First-principles data

Q: What does DFT (PBE) give for CuMn₂Se₄ (space group Fd3̄m) (transition: Curie)?
A: The energy of disordered spins above the order is 39 meV per spin, the share of their size that disordered spins keep is 96 % and the change of pressure as the spins disorder is -0.7 GPa.